With r2SCAN+rVV10, we obtain for Dy2Te5O13 (space group P-1) an average Bader volume per Dy atom of 13.1 Å3, an average Bader volume per Te atom of 17.7 Å3 and an average Bader volume per O atom of 14.3 Å3.
Calculations on SrMnGe2O6 (space group C2/c) with r2SCAN+U yield an average Bader volume per Sr atom of 16.4 Å3, an average Bader volume per Mn atom of 9.8 Å3, an average Bader volume per Ge atom of 8.0 Å3 and an average Bader volume per O atom of 14.8 Å3.
With r2SCAN+rVV10, we obtain for C10H13N5O4 (space group P21) an average Bader volume per C atom of 6.9 Å3, an average Bader volume per H atom of 4.7 Å3, an average Bader volume per O atom of 15.6 Å3 and an average Bader volume per N atom of 15.4 Å3.
With r²SCAN, we obtain for AuZn2 (space group Pnma) an average Bader volume per Au atom of 20.9 Å3 and an average Bader volume per Zn atom of 12.7 Å3.
With r²SCAN, we obtain for Gd2Sc2Si2C (space group I4/mmm) an average Bader volume per Gd atom of 19.6 Å3, an average Bader volume per Sc atom of 10.6 Å3, an average Bader volume per Si atom of 35.1 Å3 and an average Bader volume per C atom of 15.8 Å3.
Calculations on KCeP2S6 (space group P21/c) with r²SCAN yield an average Bader volume per K atom of 21.6 Å3, an average Bader volume per Ce atom of 20.3 Å3, an average Bader volume per P atom of 10.7 Å3 and an average Bader volume per S atom of 30.3 Å3.
With r2SCAN+rVV10, we obtain for C13H12Cl2O5 (space group P21) an average Bader volume per C atom of 8.6 Å3, an average Bader volume per H atom of 5.3 Å3, an average Bader volume per O atom of 15.1 Å3 and an average Bader volume per Cl atom of 30.0 Å3.
Calculations on Ba2TeI2 (space group P-3m1) with r2SCAN+rVV10 yield an average Bader volume per Ba atom of 29.8 Å3, an average Bader volume per Te atom of 57.5 Å3 and an average Bader volume per I atom of 57.5 Å3.